Calculated properties

chalcopyrite CuGaS₂ in I4̄2d was studied in optB88-vdW, where its unit cell volume (16 atoms) equals 310.5 Å³.

CaCoB in P4/nmm was studied in r²SCAN, where its unit cell volume equals 102.9 Å³, its number of atoms in the cell equals 6 and its volume per atom equals 17.15 Å³.

WAs in I41md was studied in DFT-LDA, where its unit cell volume equals 126.2 Å³ and its number of atoms in the cell equals 8.

L12 Au₃Ag in Pm3̄m was studied in r²SCAN, where its unit cell volume equals 69.80 Å³ and its number of formula units Z equals 1.

PbFe₂HfO₆ in R3 was studied in SevenNet-l3i5 (machine-learned potential), where its unit cell volume (hexagonal axes) equals 375.5 Å³, its number of atoms in the cell equals 30 and its volume per atom equals 12.52 Å³.

Within MACE-MPA-0 (machine-learned potential), Bi2RuNiO6 in P4/mmm is found to have a unit cell volume (Z = 1) of 123.1 Å³.

Within GGA-PBEsol, Ti₂NbSi₂ in P4/mbm is found to have a unit cell volume of 150.3 Å³ and a number of formula units Z of 2.

CaMg₄Pb₂Ge in P4/mmm was studied in GGA-PBEsol, where its unit cell volume equals 204.3 Å³, its number of formula units Z equals 1 and its volume per atom equals 25.54 Å³.

Na₂TaNbO₆ in P4/mmm was studied in GGA-PBE, where its unit cell volume equals 125.9 Å³ and its number of atoms in the cell equals 10.

Within r²SCAN, AgIn₂BiS₂ in I4̄m2 is found to have a unit cell volume (Z = 2) of 345.9 Å³ and a volume per atom of 28.82 Å³.

CsTaCl6 in C2/m was studied in GGA-PBEsol, where its unit cell volume (16 atoms) equals 512.3 Å³.

Within DFT-LDA, BiSc₃SeTe₅ in Cm is found to have a unit cell volume of 568.9 Å³ and a number of atoms in the cell of 20.

Within PET-OMAD-S (machine-learned potential), RbCaF3 in Pm-3m is found to have a unit cell volume of 87.29 Å³, a number of formula units Z of 1 and a volume per atom of 17.46 Å³.

Within r²SCAN, Ta₄Sn₂GeC₂ in P6̄m2 is found to have a unit cell volume of 145.6 Å³ and a number of atoms in the cell of 9.

Within PET-OMat-S (machine-learned potential), Pb₃Cd₃SSe₅ in P3m1 is found to have a unit cell volume (12 atoms) of 408.2 Å³.

NbNi₄Al in F4̄3m was studied in r2SCAN+rVV10, where its unit cell volume (24 atoms) equals 290.0 Å³.

Within optB88-vdW, WReS₂Se₂ in R3m is found to have a unit cell volume (hexagonal axes) of 352.9 Å³, a number of formula units Z of 3 and a volume per atom of 19.61 Å³.

Within PBEsol+D3, rock-salt ZnO in Fm-3m is found to have a unit cell volume (8 atoms) of 76.40 Å³ and a volume per atom of 9.550 Å³.

Within r²SCAN, Ti₄SiC₂S in P6̄m2 is found to have a unit cell volume (Z = 1) of 101.6 Å³.

CdHg₂STe₂ in P3m1 was studied in DFT-LDA, where its unit cell volume (6 atoms) equals 179.7 Å³.

Within HSE06+D3, Ca2Ga2S5 in P-3m1 is found to have a unit cell volume of 204.8 Å³ and a number of atoms in the cell of 9.

RuPd₂Al₃ in P3̄m1 was studied in r²SCAN, where its unit cell volume equals 82.74 Å³, its number of formula units Z equals 1 and its volume per atom equals 13.79 Å³.

Within PET-OMat-S (machine-learned potential), PbTiO₃ in Amm2 is found to have a unit cell volume of 130.5 Å³, a number of formula units Z of 2 and a volume per atom of 13.05 Å³.

Zr₃SnO₈ in P4̄3m was studied in r²SCAN, where its unit cell volume equals 134.9 Å³ and its number of formula units Z equals 1.

MnFeCoNi5 in Amm2 was studied in GGA-PBEsol, where its unit cell volume equals 170.9 Å³ and its number of formula units Z equals 2.

Fe₄IrCuGe₂ in P4̄m2 was studied in GGA-PBEsol, where its unit cell volume equals 96.47 Å³ and its number of formula units Z equals 1.

AlSc₂In in Pmmm was studied in HSE12s, where its unit cell volume (4 atoms) equals 83.86 Å³.

BaMn₂Co₄As₄ in I4/mmm was studied in r²SCAN, where its unit cell volume (22 atoms) equals 364.3 Å³ and its volume per atom equals 16.56 Å³.

Within SevenNet-l3i5 (machine-learned potential), MnHfF₆ in Fm3̄m is found to have a unit cell volume of 568.0 Å³ and a number of formula units Z of 4.

Within PBE+D3(BJ), Ag₃AuI₄ in P3m1 is found to have a unit cell volume of 245.5 Å³ and a number of formula units Z of 1.

W3VC4 in Pmm2 was studied in PET-OMat-S (machine-learned potential), where its unit cell volume (8 atoms) equals 82.04 Å³ and its volume per atom equals 10.25 Å³.

Within r²SCAN, KLaCdO₃ in R3m is found to have a unit cell volume (hexagonal axes, Z = 3) of 320.4 Å³.